- Ti4Co7Al6 (space group Im-3m): AM05 (remark: another spin order may be lower) magnetic moment per formula unit 1.95 μB